First-principles data

DFT-r2SCAN run on Zr2Ni2AlBi (I-42d) finished: C11 = 241 GPa, C12 = 67.9 GPa, C13 = 65.1 GPa, C33 = 235 GPa, C44 = 67.9 GPa, C66 = 68.0 GPa
DFT-r2SCAN run on Hf3Ni2Pt2As4 (Pm) finished: N_5d(E_F) of Hf in states/(eV·Hf atom) = 0.32, N_3d(E_F) of Ni in states/(eV·Ni atom) = 0.36, N_5d(E_F) of Pt in states/(eV·Pt atom) = 0.12, N_4s(E_F) of As in states/(eV·As atom) = 0.012, N_4p(E_F) of As in states/(eV·As atom) = 0.11
DFT-HSE06 run on C14H8CuN4S2 (C2/c) finished: computed minimum direct band gap = 3.01 eV
r²SCAN+rVV10 run on W2MoSe6 (P-6m2) finished: mean atomic volume = 21.3 Å³/atom